Within r²SCAN+rVV10, W(110) on ZrO2(111) (baddeleyite structure) (remark: this method failed a lab check: a work of adhesion's change between two substrates) is found to have a work of separation of 1.80 J m⁻², a W_adh (upper limit 2 × metal surface energy) of 1.80 J m⁻² and a contact angle of 123 deg.